DFT results

At the r²SCAN+rVV10 level, Cmcm CaAg(001) on P4/nmm SnO(001) (remark: this method failed a lab check: work of separation) shows a work of separation of 0.708 J/m². At the r²SCAN+rVV10 level, a film of chalcopyrite CuBS2(110) on hexagonal WSe2(0001) shows a work of separation of 0.276 J/m², a shortest interfacial contact distance of 3.44 Å and an interfacial dipole of -0.0410 eV. At the r²SCAN+rVV10 level, a film of rhombohedral ZnPtF6(01-12) on rhombohedral KLuS2(10-14) shows a work of separation of 0.42 J/m², a shortest interfacial contact distance of 2.26 Å and an interfacial dipole of 1.46 eV. According to r²SCAN+rVV10, a film of bcc Mo(110) on hexagonal Hf(0001) has a work of separation of 4.75 J/m², a shortest interfacial contact distance of 2.61 Å and a contact potential difference Φ(Mo) − Φ(Hf) of -0.01 eV. According to r²SCAN+rVV10, Pm-3m NbRh3(100) on Fm-3m PbTe(110), fit 3 (remark: this method failed a lab check: work of separation) has a work of separation of 2.65 J/m². At the r²SCAN+rVV10 level, a film of tetragonal HgCdTe2(001) [zincblende (100)] on anti-Ruddlesden-Popper Ca4P2O(001) shows a work of separation of 0.80 J/m², a shortest interfacial contact distance of 2.54 Å and an interfacial dipole of 1.52 eV. According to r²SCAN+rVV10, Fm-3m Cu(100) on I4/mcm Ni2B(211) has a work of separation of 3.59 J/m², a shortest interfacial contact distance of 2.06 Å and a contact potential difference Φ(Cu) − Φ(Ni2B) of -0.67 eV. According to r²SCAN+rVV10, a film of rhombohedral Ba2NF(0001) on orthorhombic Ag2BaSnS4(010) has a work of separation of 0.882 J/m², a shortest interfacial contact distance of 2.58 Å and an interfacial dipole of -1.20 eV. According to r²SCAN+rVV10, a film of monoclinic LuTaO4(010) on monoclinic Zn3Mo2O9(001) has a work of separation of 1.25 J/m², a shortest interfacial contact distance of 2.19 Å and an interfacial dipole of 0.572 eV. According to r²SCAN+rVV10, Fm-3m Pt(111) on P6/mmm SrAg5(0001) has a work of separation of 3.31 J/m², a shortest interfacial contact distance of 2.78 Å and a contact potential difference Φ(Pt) − Φ(SrAg5) of 2.08 eV. At the r²SCAN+rVV10 level, a film of orthorhombic Ni3B(010) on antifluorite Na2Te(111) (remark: this method failed a lab check: work of separation) shows a work of separation of 1.52 J/m². According to r²SCAN+rVV10, a film of hexagonal AlN(10-10) on tetragonal ScVO4(110) has a work of separation of 2.25 J/m², a shortest interfacial contact distance of 1.74 Å and an interfacial dipole of -0.746 eV. According to r²SCAN+rVV10, Pmmn Cu3Sn(100) on P6222 NbSi2(0001) has a work of separation of 2.96 J/m², a shortest interfacial contact distance of 2.32 Å and a contact potential difference Φ(Cu3Sn) − Φ(NbSi2) of 0.66 eV. At the r²SCAN+rVV10 level, I-42d CdSiAs2(110) on I-42d MgSiAs2(110) shows a work of separation of 1.64 J/m², a shortest interfacial contact distance of 2.35 Å and an interfacial dipole of 0.18 eV. According to r²SCAN+rVV10, a film of orthorhombic InPO4(011) on cubic LiBr(100) has a work of separation of 0.69 J/m², a shortest interfacial contact distance of 1.83 Å and an interfacial dipole of 0.51 eV. According to r²SCAN+rVV10, P6422 TaSi2(10-10) on I4/mmm Sr3Ti2O7(001) (remark: this method failed a lab check: work of separation) has a work of separation of 1.78 J/m². According to r²SCAN+rVV10, 4H SiC(11-20) on Pnna GeAsSe(001) has a work of separation of 1.01 J/m², a shortest interfacial contact distance of 2.06 Å and an interfacial dipole of 0.63 eV. At the r²SCAN+rVV10 level, a film of Heusler Co2MnGe(110) on cubic CsPbBr3(110) (remark: this method failed a lab check: work of separation) shows a work of separation of 0.795 J/m². At the r²SCAN+rVV10 level, a film of cubic Gd3Ga5O12(110) on tetragonal AlInAs2(112) [zincblende (110)] shows a work of separation of 1.19 J/m², a shortest interfacial contact distance of 1.72 Å and an interfacial dipole of -0.33 eV. At the r²SCAN+rVV10 level, a film of cubic KCl(100) on cubic FeSi(100), lattice match 3 shows a work of separation of 0.404 J/m², a shortest interfacial contact distance of 2.52 Å and an interfacial dipole of -1.79 eV. According to r²SCAN+rVV10, a film of antifluorite Mg2Si(110) on tetragonal CuAlS2(110), lattice match 2 has a work of separation of 0.799 J/m², a shortest interfacial contact distance of 2.30 Å and an interfacial dipole of -1.17 eV. According to r²SCAN+rVV10, a film of fluorite CaF2(111) on monoclinic AlGa3N4(010) [wurtzite (11-20)] has a work of separation of 0.814 J/m², a shortest interfacial contact distance of 1.74 Å and an interfacial dipole of -1.05 eV. According to r²SCAN+rVV10, a film of rhombohedral CaCN2(01-12) on orthorhombic AlInN2(100) [wurtzite (11-20)] has a work of separation of 1.02 J/m², a shortest interfacial contact distance of 1.97 Å and an interfacial dipole of -2.14 eV. At the r²SCAN+rVV10 level, a film of hexagonal AlN(10-10) on monoclinic ScTaO4(010) shows a work of separation of 2.28 J/m², a shortest interfacial contact distance of 1.85 Å and an interfacial dipole of 0.558 eV.